Computed values

| Crystal | Space group | Functional | Reflectance (450 nm) [%] | Reflectance (550 nm) [%] | Reflectance (633 nm) [%] | Reflectance (650 nm) [%] |
|---|---|---|---|---|---|---|
| TbCuAl | P-62m | DFT (r2SCAN) | 53 | 53 | 53 | 54 |
| V12P7 | P-6 | DFT (r2SCAN) | 55 | 60 | 61 | 61 |
| ScAg6Si2 | P4/mmm | DFT (r2SCAN) | 55 | 52 | 56 | 58 |
| Al$_3$CuCa$_4$ | Pmm2 | DFT (r2SCAN) | 59 | 57 | 60 | 62 |